Calculated properties

At the Stillinger-Weber (force field) level, ordered Hg0.6Zn0.4Te [I-4m2] shows a lowest optical phonon frequency at Γ (imaginary shown as negative) of 29.55 cm^-1.